- RhPSe in P213, point defect Br_Se, in the growth limit that most favours this defect: r²SCAN with HSE06 band edges (remark: further charges may be stable) defect formation enthalpy with the Fermi energy at midgap 1.75 eV
- Cs2O in P-3m1: r²SCAN+rVV10 shifted to the HSE06 gap refractive index extrapolated to infinite wavelength 2.01, ε∞ 4.03, index of refraction at 589 nm 2.15, long-wavelength birefringence 0.007, 589 nm birefringence 0.009, energy at which direct absorption first reaches 1 per micrometre 2.81 eV
- YCuSnSeS2 in Cmcm, electrons in the conduction band: HSE06 + spin-orbit coupling thermopower at 600 K for a doping level of 1e+18 cm⁻³ -632 μV K⁻¹, thermopower at 600 K for a doping level of 1e+19 cm⁻³ -434 μV K⁻¹, thermopower at 600 K for a doping level of 1e+20 cm⁻³ -239 μV K⁻¹, thermopower at 600 K for a doping level of 1e+21 cm⁻³ -72 μV K⁻¹
- BaSnS2 in P21/c: r²SCAN+rVV10 square root of the per-axis mean-square displacement (MSD) of Ba at 0 K 0.042 angstrom, square root of the per-axis mean-square displacement (MSD) of Sn at 0 K 0.044 angstrom, square root of the per-axis mean-square displacement (MSD) of S at 0 K 0.057 angstrom
- Gd11Y5O24 in C2, (110) surface, ending in YO3 over 2 Gd, from the bulk band edges: HSE06 hybrid DFT conduction band minimum below the vacuum level 0.27 eV
- tetragonal ZnSnAs2(100)/tetragonal CdSnAs2(100) heterointerface, coincidence cell 2: r²SCAN+rVV10 with HSE06 band edges (remark: not checked against measurements) conduction band offset of ZnSnAs2 with respect to CdSnAs2 0.45 eV
- GeAs2Te4 in R-3m: HSE06+D3 calculated bandgap 0.25 eV
- a-Si0.83Y0.12La0.05OxNy (N/(N+O) = 0.28): a learned potential density (d) 3.087 g/cm^3, number density n 74.484 atoms/nm³, ⟨CN_cation⟩ 4.399